DFT results

r2SCAN+U gives Ra<sub>2</sub>NiNpO<sub>6</sub> (Fm-3m) a volume of the unit cell (Z = 4) of 597.6 Å³.

r2SCAN+rVV10 predicts that C<sub>10</sub>H<sub>8</sub>N<sub>2</sub>S (P-1) has a cell volume V (42 atoms) of 418.7 Å³.